First-principles data

Q: What does r²SCAN give for orthorhombic CaIrZn4 (Pmma)?
A: The unit cell volume (12 atoms) is 217.4 Å³.

Q: What does HSE give for tetragonal HfNbMo2 (P4/mmm)?
A: The unit cell volume is 69.00 Å³ and the number of formula units Z is 1.

Q: What does MACE-MPA-0 (machine-learned potential) give for B1 mercury telluride?
A: The unit cell volume is 235.7 Å³ and the number of formula units Z is 4.

Task: estimate the r²SCAN result for monoclinic BaCaRh2O8 (C2).
Answer: unit cell volume (24 atoms) 367.8 Å³

Task: estimate the r²SCAN result for DyNbO4 (I41/a).
Answer: unit cell volume 295.4 Å³ and number of formula units Z 4

Q: What does r²SCAN give for cubic tungsten (Im-3m)?
A: The unit cell volume is 31.45 Å³ and the number of atoms in the cell is 2.

Q: What does r²SCAN give for trigonal YGaGe (P3m1)?
A: The unit cell volume is 63.07 Å³ and the number of formula units Z is 1.

Q: What does vdW-DF-cx give for cubic CaAg2In (Fm-3m)?
A: The unit cell volume (16 atoms) is 333.2 Å³.